When Hf5Zr3N8 (P2/m) (-2.25% biaxial strain in the (001) plane) is calculated with r2SCAN, the longest distance from Hf to its first shell of neighbours is 2.256 Å and the strain normal to the (001) plane is 1.908 %.